Calculated properties

CdHgSeTe [R3m, no. 160], +3% (0001) biaxial strain, out-of-plane dimension fixed; DFT (PBEsol); lowest Γ-point phonon frequency excluding acoustic modes (imaginary reported as negative): 21.64 1/cm